Calculations on Hf2N2S (P-3m1, trigonal) (at a pressure of 2 GPa) with PBEsol on HSE06 bands + SOC yield a directionally averaged electron mobility at room temperature of 160.3 cm² V⁻¹ s⁻¹, a mobility of electrons within the basal plane at room temperature of 187.6 cm² V⁻¹ s⁻¹, an electron mobility (∥ c, 300 K) of 105.8 cm² V⁻¹ s⁻¹, a directionally averaged hole mobility at room temperature of 174.0 cm² V⁻¹ s⁻¹, a μh,ab (300 K) of 151.7 cm² V⁻¹ s⁻¹ and a mobility of holes in the c direction at room temperature of 218.5 cm² V⁻¹ s⁻¹. With PBEsol on HSE06 bands + SOC, we obtain for KGaSi (P63/mmc, hexagonal) a directionally averaged electron mobility at room temperature of 246.1 cm² V⁻¹ s⁻¹, a mobility of electrons within the basal plane at room temperature of 312.6 cm² V⁻¹ s⁻¹, an electron mobility (∥ c, 300 K) of 113.2 cm² V⁻¹ s⁻¹, a directionally averaged hole mobility at room temperature of 155.0 cm² V⁻¹ s⁻¹, a μh,ab (300 K) of 228.0 cm² V⁻¹ s⁻¹ and a mobility of holes in the c direction at room temperature of 9.132 cm² V⁻¹ s⁻¹.